crystal; space group; theory; average Bader volume per Ba atom [Å³]; average Bader volume per La atom [Å³]; average Bader volume per Ag atom [Å³]
BaLaAg2; P2_1/m, #11; DFT-r2SCAN; 30.8; 28.9; 33.6